| Formula | Symmetry | Method | Result | measured |
|---|---|---|---|---|
| BeAu2I4 | I4_1/a | r2SCAN+rVV10 | volume per atom 34.9 Å³ per atom | - |
| CsSnBiAs2 | P3m1 | r2SCAN+rVV10 | volume per atom 32.4 Å³ per atom | - |
| NiTaTe2 | Pmna | PBE | density ρ 8.35 g/cm3; decomposition energy (negative if stable) -2 meV per atom; cohesive energy (E_coh) 4.81 eV/atom; electronic density of states at the Fermi level N(EF) 0.52 per eV per atom | - |
| pyrite FeS2 | Pa-3 | HSE06 under pressure (with r2SCAN's cells and pressures) | derivative of the HSE06 energy gap with respect to ln V 3.00 eV; change in the lowest direct HSE06 energy gap per unit volumetric strain 3.00 eV | - |
| CsLi5S3 | Pnnm | r2SCAN | heat of formation -1.42 eV/atom | - |
| PbFCl-type BaHCl | - | PBEsol | heat of formation -1.67 eV/atom | - |
| rock-salt MnSe | - | r2SCAN+rVV10 | theoretical energy gap 1.45 eV | band gap 2.5 eV (NaCl type) |
| NdCoGa | Pnma | PBE | heat of formation -0.40 eV/atom | - |